Computed values

| crystal | space group | method | remark | result |
|---|---|---|---|---|
| GaAl<sub>3</sub>Ag<sub>6</sub>Sr<sub>2</sub> | P-6m2 | DFT-PBEsol | - | highest Γ-point phonon frequency of the simulation cell 289.7 cm^-1; formation energy referenced to the P6/mmm phases of SrAg<sub>3</sub>Ga<sub>2</sub> and SrAg<sub>3</sub>Al<sub>2</sub> 0.757 meV/atom |
| Al<sub>8</sub>CuZr<sub>2</sub> | P4/mmm | DFT-r2SCAN | metallic, and in good metals electrons carry most of the heat | bulk/shear modulus ratio 1.77; longitudinal acoustic velocity 6.70 km s⁻¹; transverse elastic wave velocity v<sub>t</sub> 3.80 km s⁻¹; average speed of sound 4.22 km s⁻¹; T<sub>Debye</sub> 492 K; amorphous limit of the lattice thermal conductivity 1.2 W/m-K |